Calculated properties

1. WGdO4Cl (C2/m): r2SCAN+U conventional cell volume 502.3 Å³, number of atoms in the cell 28, volume per atom 17.94 Å³
2. TiTaGe2Si2 (C2): PET-OMAD-S (machine-learned potential) conventional cell volume 178.2 Å³, number of formula units Z 2
3. KNaSnF6 (P312): HSE06 conventional cell volume 160.7 Å³, number of atoms in the cell 9, volume per atom 17.85 Å³
4. iron cobalt boride FeCoB (P4/mbm): r²SCAN conventional cell volume (12 atoms) 106.4 Å³